Simulation summary

Q: What does r²SCAN+rVV10 give for Cu₂HgS₄Si (space group No. 121)?
A: The magnetic moment is 0.00 μB per formula unit.

Task: estimate the r²SCAN+U result for Fe₄Mo₅NaO₂₀ (space group No. 2).
Answer: magnetic moment 0.00 μB per formula unit

Task: estimate the HSE06 hybrid DFT result for HoSe₂Tl (space group No. 166) (remark: other calculations of this phase find no net moment).
Answer: magnetic moment 4.0 μB/formula unit

Task: estimate the r²SCAN+U+rVV10 result for CdCl₈H₂Mn (space group No. 12).
Answer: total spin moment per formula unit 3.0 μB

Q: What does WC give for L12 Fe₃Ga (space group No. 221)?
A: The M_tot is 6.81 μB per formula unit.

Q: What does r2SCAN meta-GGA give for Ag₃SeTaTe₃ (space group No. 160)?
A: The magnetic moment is 0.00 μB per formula unit.

Q: What does r²SCAN+U give for Gd₂Mo₄O₁₅ (space group No. 2) (remark: the magnetic order is undecided)?
A: The net moment is 0.00 μB/formula unit.

Task: estimate the r2SCAN meta-GGA result for C₄GeSi₃ (space group No. 186).
Answer: M_tot 0.00 μB per formula unit